compound, space group, theory, formation enthalpy [eV/atom]
Ti5Zn2, C2/m, r2SCAN, -0.09